First-principles data

According to DFT-r2SCAN, tungsten substituting for lanthanum in amorphous La40O60 (at.%) (mean value for the sites sampled) (remark: the same calculation in HSE06 failed its lab check; a learned potential made the glass) has a charge-state transition level (+2/+3) referenced to the VBM of 2.53 eV, a charge-state transition level (+1/+2) referenced to the VBM of 2.60 eV, a charge-state transition level (0/+1) referenced to the VBM of 3.09 eV, a charge-state transition level (-1/0) referenced to the VBM of 3.35 eV and a charge-state transition level (+1/+3) referenced to the VBM of 2.56 eV.
According to r2SCAN+rVV10 with HSE06 band edges, O on Te's site in MgTe [F-43m] has a charge-state transition level (0/+1) referenced to the VBM of 0.19 eV, a charge-state transition level (0/+1) under the CBM of 3.15 eV, a charge-state transition level (-1/0) referenced to the VBM of 2.84 eV and a charge-state transition level (-1/0) under the CBM of 0.49 eV.
At the DFT-HSE06 level, aluminum substituting for germanium in Cu2CdGeTe2Se2 [C2] shows a charge-state transition level (-1/0) referenced to the VBM of 0.04 eV and a charge-state transition level (-1/0) under the CBM of 0.75 eV.
At the r2SCAN with HSE06 band edges level, interstitial O in Ca2V2O7 [C2/m] shows a charge-state transition level (+1/+2) referenced to the VBM of 1.59 eV, a charge-state transition level (+1/+2) under the CBM of 3.19 eV, a charge-state transition level (0/+1) referenced to the VBM of 1.64 eV, a charge-state transition level (0/+1) under the CBM of 3.14 eV, a charge-state transition level (-2/-1) referenced to the VBM of 2.98 eV and a charge-state transition level (-2/-1) under the CBM of 1.80 eV.
According to DFT-HSE06, phosphorus substituting for silicon in amorphous Hf18.18Si18.18N18.18O45.45 (at.%) (mean value for the sites sampled) (remark: this method failed its lab check in oxides; a learned potential made the glass; the carrier often lies away from the defect) has a charge-state transition level (0/+1) referenced to the VBM of 3.69 eV, a charge-state transition level (0/+1) under the CBM of 0.70 eV, a charge-state transition level (-1/0) referenced to the VBM of 2.65 eV and a charge-state transition level (-1/0) under the CBM of 1.73 eV.
According to DFT-HSE06, nitrogen substituting for selenium in AgCuAl2Se4 [I-42m] (remark: further charges may be stable) has a charge-state transition level (-1/0) referenced to the VBM of 0.30 eV and a charge-state transition level (-1/0) under the CBM of 1.44 eV.
At the DFT-HSE06 level, fluorine substituting for sulfur in HgCd2SeS2 [Cmc2_1] shows a charge-state transition level (0/+1) referenced to the VBM of 1.38 eV and a charge-state transition level (0/+1) under the CBM of 0.01 eV.
According to r2SCAN+rVV10 with HSE06 band edges, phosphorus substituting for sulfur in 1T-TiS2 (remark: further charges may be stable) has a charge-state transition level (-1/+1) referenced to the VBM of 0.03 eV and a charge-state transition level (-1/+1) under the CBM of 0.59 eV.
At the DFT-r2SCAN level, Mg on B's site next to a vacancy of B in h-BN [P63/mmc] (remark: Mg_B–v_B(-3) may not be converged; Mg_B–v_B(-4) may not be converged; Mg_B–v_B can rearrange into a lower defect) shows a charge-state transition level (-4/-3) referenced to the VBM of 4.79 eV.
At the r2SCAN+rVV10 with HSE06 band edges level, iron substituting for samarium in NaSmSe2 [R-3m] (remark: 4f levels left out) shows a charge-state transition level (0/+1) referenced to the VBM of 0.23 eV, a charge-state transition level (0/+1) under the CBM of 2.31 eV, a charge-state transition level (-1/0) referenced to the VBM of 1.37 eV and a charge-state transition level (-1/0) under the CBM of 1.17 eV.
At the DD-RSH-CAM level, Fe on Sb's site in CdSbS2Cl [Pnma] shows a charge-state transition level (-1/0) referenced to the VBM of 0.88 eV and a charge-state transition level (-1/0) under the CBM of 1.77 eV.
At the DFT-HSE06 level, hydrogen at an interstitial site in KLiYF5 [P2_1/c] shows a charge-state transition level (-1/+1) referenced to the VBM of 6.31 eV and a charge-state transition level (-1/+1) under the CBM of 3.25 eV.
At the DFT-r2SCAN level, N vacancy in Si2N2O [Cmc21] (remark: v_N(0) can rearrange into a lower defect; v_N can rearrange into a lower defect) shows a charge-state transition level (0/+1) referenced to the VBM of 2.32 eV and a charge-state transition level (-1/0) referenced to the VBM of 3.03 eV.
According to DFT-HSE06, niobium substituting for titanium in Mg4TiN4 [P-1] (remark: further charges may be stable) has a charge-state transition level (0/+1) referenced to the VBM of 2.74 eV and a charge-state transition level (0/+1) under the CBM of 0.04 eV.
According to DFT-HSE06, hydrogen at an interstitial site in MgGa2SiN4 [I-42m] has a charge-state transition level (-1/+1) referenced to the VBM of 3.21 eV and a charge-state transition level (-1/+1) under the CBM of 0.98 eV.
According to DFT-HSE06, La on Sr's site in SrThBr6 [Pmma] (remark: further charges may be stable) has a charge-state transition level (0/+1) referenced to the VBM of 3.44 eV and a charge-state transition level (0/+1) under the CBM of 0.37 eV.
At the r2SCAN with HSE06 band edges level, magnesium substituting for indium in ordered AgIn0.5Al0.5O2 [P-3m1] shows a charge-state transition level (-1/0) referenced to the VBM of 0.18 eV and a charge-state transition level (-1/0) under the CBM of 1.86 eV.
At the DFT-HSE06 level, N on Se's site in LaCuSe2 [P21/c] (site 4e at 0.09 0.72 0.5) shows a charge-state transition level (-1/0) referenced to the VBM of 0.02 eV and a charge-state transition level (-1/0) under the CBM of 1.71 eV.
At the r2SCAN with HSE06 band edges level, interstitial P in MgSiP2 [Pna21] (remark: further charges may be stable) shows a charge-state transition level (+2/+3) referenced to the VBM of 0.41 eV, a charge-state transition level (+2/+3) under the CBM of 2.14 eV, a charge-state transition level (+1/+2) referenced to the VBM of 0.49 eV, a charge-state transition level (+1/+2) under the CBM of 2.05 eV, a charge-state transition level (0/+1) referenced to the VBM of 1.02 eV and a charge-state transition level (0/+1) under the CBM of 1.52 eV.
According to DFT-HSE06, tin substituting for antimony in ordered Sb2Se1.5S1.5 [Pmc2_1] (2b (0.5, 0.42, 0.94)) (remark: further charges may be stable) has a charge-state transition level (-1/+1) referenced to the VBM of 0.46 eV and a charge-state transition level (-1/+1) under the CBM of 1.03 eV.
According to r2SCAN with HSE06 band edges, bromine substituting for selenium in FeSe2 [Pa-3] has a charge-state transition level (0/+1) referenced to the VBM of 1.48 eV and a charge-state transition level (0/+1) under the CBM of 0.10 eV.
At the r2SCAN with HSE06 band edges level, N on O's site in Sc6TeO12 [R-3] (site 18f at 0.03 0.19 0.88) (remark: further charges may be stable) shows a charge-state transition level (0/+2) referenced to the VBM of 1.82 eV, a charge-state transition level (0/+2) under the CBM of 3.58 eV, a charge-state transition level (-1/0) referenced to the VBM of 2.10 eV and a charge-state transition level (-1/0) under the CBM of 3.30 eV.
At the r2SCAN with HSE06 band edges level, oxygen substituting for arsenic in ordered In0.25Al0.75As [P-43m] shows a charge-state transition level (-1/+1) referenced to the VBM of 1.04 eV and a charge-state transition level (-1/+1) under the CBM of 1.14 eV.
According to r2SCAN with HSE06 band edges, the oxygen vacancy in high-temperature clinoenstatite (MgSiO3) [C2/c] (Wyckoff site 8f, x = 0.12, y = 0.25, z = 0.16) (remark: further charges may be stable) has a charge-state transition level (0/+2) referenced to the VBM of 3.44 eV and a charge-state transition level (0/+2) under the CBM of 3.14 eV.